DFT results

NbAlO4 [I41md, no. 109] was studied in DD-r2SCANH with spin-orbit coupling, where its theoretical band gap equals 4.42 eV.

Within r2SCAN meta-GGA, Li5Ge2 [R-3m] is found to have an energy of formation of -0.39 eV per atom.

Within r2SCAN+U+rVV10, Ti8ScCl18 [P1, no. 1] is found to have a net moment of 0.04 μB per atom.

AuBaAs [I41md, no. 109] was studied in r2SCAN meta-GGA, where its net moment equals 0.00 μB per atom.

Within r2SCAN+U, CrSbO4 [I41md, no. 109] is found to have a holes' least distance to the next band, among the states near their edge of 0.31 eV, a hole mass in the lightest direction of 2.66 mₑ, a hole mass in the heaviest direction of 4.24 mₑ and a holes' distance to the next band at their edge of 0.36 eV.

Within r2SCAN meta-GGA, GaSiSe [R-3m, no. 166] is found to have a mean electron mass of 0.33 electron masses.

Ge2Bi2Te5 [Cm] was studied in HSE06@PBE, where its theoretical smallest direct gap equals 0.508 eV.

Zn2Ba3As2O2 [R-3m, no. 166] was studied in r2SCAN with independent particles and r2SCAN's gap, where its electronic permittivity by independent particles equals 8.42 and its spread of the onset of absorption between polarisations equals 0.77 eV.

RhV [Cmmm, no. 65] was studied in GGA-PBE, where its energy of formation equals -0.39 eV per atom.

Tl2Nb3S6 [R32] was studied in r2SCAN+rVV10, from the optical spectrum, where its plasma energy of the free electrons equals 2.05 eV.

Sn2AgSb2 [P-3m1, no. 164] (at 2 GPa) was studied in GGA-PBE, where its volume equals 24.9 Å³ per atom.

Within HSE06@PBE, Ga2CS [R3m] (+2% uniaxial strain along [0001], other dimensions held) is found to have a theoretical band gap of 1.80 eV.